Simulation summary

| crystal | space group | method | result |
|---|---|---|---|
| K₄BN₂Cl | P2₁/c | r2SCAN | cell volume (Z = 4) 757.1 Å³ |
| PdCu₂H₂ | I4/mmm | r2SCAN | cell volume 88.30 Å³; number of atoms in the cell 10 |